First-principles data

With HSE06 + spin-orbit coupling, we obtain for monoclinic CaSrBa2Te4 (space group P2/m) a 900 K thermoelectric power (TEP) without doping of -273 uV/K.

Calculations on monoclinic InBiS2 (space group C2/c) with HSE06 + spin-orbit coupling yield an intrinsic Seebeck coefficient along the second most conductive axis at 300 K of -2 uV/K and an intrinsic Seebeck coefficient along the second most conductive axis at 900 K of -5 uV/K.

With HSE06 + spin-orbit coupling, we obtain for cubic RhAsSe (space group P2_13) a 900 K thermoelectric power (TEP) without doping of 419 uV/K.

With r2SCAN + spin-orbit coupling, we obtain for trigonal MoWS4 (space group P-3m1) (remark: The undoped crystal's own electrons and holes change the coefficient by 10 μV/K or more up to 10¹⁸ per cm³ at 900 K, and the second set's often at heavier doping and lower temperature too. Those values hang on the gap, and on giving electrons and holes the same relaxation time. r2SCAN usually makes a gap too narrow. HSE06 gives these bands a gap of 1.33 eV) a 600 K thermoelectric power (TEP) without doping of -109 uV/K and a 900 K thermoelectric power (TEP) without doping of -37 uV/K.

Calculations on monoclinic TiGeTe6 (space group C2/m) with HSE06 + spin-orbit coupling yield an undoped Seebeck coefficient along the third-best conducting direction at 300 K of -586 uV/K, an undoped Seebeck coefficient along the third-best conducting direction at 600 K of -348 uV/K and an undoped Seebeck coefficient along the third-best conducting direction at 900 K of -244 uV/K.

Calculations on tetragonal Ni4Zr2HfSb4 (space group I-42m) with r2SCAN + spin-orbit coupling (remark: The undoped crystal's own electrons and holes change the coefficient by 10 μV/K or more up to 10¹⁸ per cm³ at 600 K and up to 10¹⁹ at 900 K, and the second set's often at heavier doping and lower temperature too. Those values, of which some even have their sign reversed, hang on the gap, and on giving electrons and holes the same relaxation time. HSE06 gives these bands a gap of 0.82 eV) yield a 600 K thermoelectric power (TEP) without doping of -93 uV/K and a 900 K thermoelectric power (TEP) without doping of -150 uV/K.

With r2SCAN + spin-orbit coupling, we obtain for Ag2CuSbS4 (space group I-42m) (remark: The undoped crystal's own electrons and holes change the coefficient by 10 μV/K or more up to 10¹⁹ per cm³ at 300 K, up to 10²⁰ at 600 K and up to 10²⁰ at 900 K, and the second set's often at heavier doping and lower temperature too. Those values, of which some even have their sign reversed, hang on the gap, and on giving electrons and holes the same relaxation time. r2SCAN usually makes a gap too narrow. HSE06 gives these bands a gap of 0.68 eV) a Seebeck coefficient Sa of the undoped material at 300 K of -67 uV/K, a Seebeck coefficient Sa of the undoped material at 600 K of -70 uV/K, a Seebeck coefficient Sa of the undoped material at 900 K of -83 uV/K, an intrinsic c-axis thermopower at 300 K of -22 uV/K, an intrinsic c-axis thermopower at 600 K of -19 uV/K and an intrinsic c-axis thermopower at 900 K of 12 uV/K.

Calculations on monoclinic In3BiS4 (space group Cc) with HSE06 + spin-orbit coupling yield a 600 K thermoelectric power (TEP) without doping of -715 uV/K and a 900 K thermoelectric power (TEP) without doping of -528 uV/K.

Calculations on rhombohedral Ni9Ti2Zr (space group R-3m) with r2SCAN + spin-orbit coupling (remark: The undoped crystal's own electrons and holes change the coefficient by 10 μV/K or more up to 10²¹ per cm³ at 300 K, up to 10²¹ at 600 K and up to 10²¹ at 900 K, and the second set's often at heavier doping and lower temperature too. Those values, of which some even have their sign reversed, hang on the overlap, and on giving electrons and holes the same relaxation time. HSE06 gives these bands no gap) yield a Seebeck coefficient Sa of the undoped material at 300 K of -5 uV/K, a Seebeck coefficient Sa of the undoped material at 600 K of 3 uV/K, a Seebeck coefficient Sa of the undoped material at 900 K of 13 uV/K, an intrinsic c-axis thermopower at 300 K of -28 uV/K, an intrinsic c-axis thermopower at 600 K of -16 uV/K and an intrinsic c-axis thermopower at 900 K of 0 uV/K.

Calculations on monoclinic ZnCd5O6 (space group C2/m) with HSE06 + spin-orbit coupling yield an intrinsic S(600 K) along the σ_max axis of -506 uV/K, an intrinsic S(900 K) along the σ_max axis of -317 uV/K, an intrinsic Seebeck coefficient along the second most conductive axis at 600 K of -561 uV/K, an intrinsic Seebeck coefficient along the second most conductive axis at 900 K of -358 uV/K, an undoped Seebeck coefficient along the third-best conducting direction at 600 K of -661 uV/K and an undoped Seebeck coefficient along the third-best conducting direction at 900 K of -430 uV/K.

Calculations on orthorhombic ZrCuKSe3 (space group Cmcm) with r2SCAN + spin-orbit coupling (remark: The undoped crystal's own electrons and holes change the coefficient by 10 μV/K or more up to 10¹⁹ per cm³ at 600 K and up to 10¹⁹ at 900 K, and the second set's often at heavier doping and lower temperature too. Those values hang on the gap, and on giving electrons and holes the same relaxation time. r2SCAN usually makes a gap too narrow. HSE06 gives these bands a gap of 0.96 eV) yield a Seebeck coefficient Sa of the undoped material at 600 K of -47 uV/K, a Seebeck coefficient Sa of the undoped material at 900 K of -63 uV/K, an intrinsic b-axis thermopower at 300 K of -201 uV/K, an intrinsic b-axis thermopower at 600 K of -80 uV/K and an intrinsic b-axis thermopower at 900 K of -64 uV/K.

Calculations on orthorhombic Ag3SbS4 (space group Pmn2_1) with HSE06 + spin-orbit coupling yield a 900 K thermoelectric power (TEP) without doping of -492 uV/K.